DFT results

Q: What does r2SCAN meta-GGA give for HoRu₂P₂ [I4/mmm, no. 139]?
A: The shear modulus G is 110 GPa, the elastic modulus is 274 GPa, the Poisson's ratio ν is 0.25, the calculated density is 9.27 g/cm3, the bulk modulus is 180 GPa and the AU is 0.23.

Task: estimate the r2SCAN meta-GGA result for Ni₂₀Al₃B₆ [Fm-3m, no. 225].
Answer: average Bader volume of Ni 11.0 Å3, average Bader volume of Al 5.6 Å3 and average Bader volume of B 7.1 Å3

Task: estimate the MS-PBEl result for W₂IrNi [P4/mmm, no. 123].
Answer: enthalpy of formation -0.1 eV atom⁻¹

Task: estimate the r2SCAN meta-GGA result for NaEuAs₂O₇ [C2, no. 5].
Answer: DOS effective mass md* of the conduction band 11 m_0, effective density of states at the conduction band edge at 300 K 9e+20 cm^-3, energy difference from the first conduction band to the next with the same spin 3.30 eV, exchange splitting between the conduction band minima of the two spin channels 3.27 eV, effective hole mass 7.2 m_0 and DOS effective mass m*_DOS (holes) 5.0 m_0

Task: estimate the DFT (PBEsol) result for Al5As2Sb3 [I-4m2] (+2% biaxial strain in the (001) plane).
Answer: frequency of the lowest Γ-point optical mode (negative values denote imaginary frequencies) 54.13 cm^-1, orientation-averaged phonon thermal conductivity at 300 K 25.65 W/m·K, κ_lat ⊥ c at 300 K 29.85 W/m·K and average lattice thermal conductivity of the isotopically pure crystal at 300 K 26.04 W/m·K

Q: What does r²SCAN+rVV10 give for F-43m CuI(110) on P63/mmc WSe2(0001)?
A: The work of separation (WoS) is 0.208 J m-2, the minimum atom–atom distance between film and substrate is 3.77 Å and the potential step due to the interface dipole is -0.118 eV.

Q: What does r2SCAN meta-GGA give for Ca₂PdAl₆ [P-3m1, no. 164]?
A: The CIELAB lightness is 82, the a* is 2, the yellowness (b*) is -1 and the CIE 1976 a,b chroma is 2.

Q: What does r2SCAN meta-GGA give for Rb₂KPu₃O₁₂ [R-3m, no. 166]?
A: The net spin moment is 0.1 μB/atom.